DFT results

[r2SCAN+SOC] Mo4W5 in P-3m1: conventional cell volume = 142.1 Å³, number of formula units Z = 1, volume per atom = 15.78 Å³
[PBE] B2LuPt3 in P6/mmm: conventional cell volume (6 atoms) = 84.48 Å³
[PBE] Cu5Mg2 in I4/mmm: conventional cell volume = 196.6 Å³, number of formula units Z = 2
[PET-MAD-S 1.6 (machine-learned potential)] BiGa3N6Sc2 in P3m1: conventional cell volume (12 atoms) = 133.3 Å³
[r2SCAN] Fe2MgO14Sr6W in P4/n: conventional cell volume = 614.9 Å³, number of formula units Z = 2
[PET-OMat-S (machine-learned potential)] BiO6Ru2Ti in R3: conventional cell volume (hexagonal axes, Z = 3) = 360.8 Å³, volume per atom = 12.03 Å³
[r2SCAN] La4O4Te3Tl2 in I4/mmm: conventional cell volume (26 atoms) = 657.5 Å³
[PBEsol] Te4V3 in C2/m: conventional cell volume = 294.9 Å³, number of atoms in the cell = 14
[r2SCAN] GaGeKS3Se in P1: conventional cell volume (7 atoms) = 194.0 Å³
[PET-OMAD-S (machine-learned potential)] Pt2ScSi in Cmcm: conventional cell volume (16 atoms) = 249.7 Å³
[PBEsol+D3(BJ)] BaMgTe2 in R3m: conventional cell volume (hexagonal axes) = 378.4 Å³, number of atoms in the cell = 12
[HSE06+D3(BJ)] Hf4Se3Ta4Te in I4mm: conventional cell volume = 462.3 Å³, number of formula units Z = 2, volume per atom = 19.26 Å³
[r2SCAN+rVV10] wolframite-type NiO4W: conventional cell volume = 125.9 Å³, number of formula units Z = 2, volume per atom = 10.49 Å³
[MACE-MPA-0 (machine-learned potential)] MgPb3S3Se in Cm: conventional cell volume (16 atoms) = 412.4 Å³, volume per atom = 25.78 Å³
[r2SCAN+rVV10] hexagonal Bi2Ge2Te5 in P-3m1: conventional cell volume = 282.1 Å³, number of formula units Z = 1
[revTPSS] O3Tl2 in Ia-3: conventional cell volume (80 atoms) = 1211 Å³, volume per atom = 15.14 Å³
[r2SCAN] AlCaPt in Pnma: conventional cell volume = 238.8 Å³, number of formula units Z = 4
[PET-MAD-S 1.6 (machine-learned potential)] F6PbZn in R-3: conventional cell volume (hexagonal axes) = 332.9 Å³, number of formula units Z = 3, volume per atom = 13.87 Å³
[PBE] LuNaS2 in R-3m: conventional cell volume (hexagonal axes) = 264.4 Å³, number of atoms in the cell = 12
[r2SCAN] PtCuGa4 in P4/mmm: conventional cell volume = 100.3 Å³, number of formula units Z = 1
[PBEsol] MgSnZr in P4/nmm: conventional cell volume = 129.9 Å³, number of atoms in the cell = 6, volume per atom = 21.66 Å³
[r2SCAN] In4IrPtSr2 in Amm2: conventional cell volume (Z = 2) = 390.9 Å³
[PBE] BiPd5Th4 in Immm: conventional cell volume = 486.4 Å³, number of atoms in the cell = 20
[GAM] CuSnY2 in P4/mmm (remark: doubtful: it relaxed to a cell whose proportions differ from the given one's by over 8%): conventional cell volume = 98.31 Å³, number of atoms in the cell = 4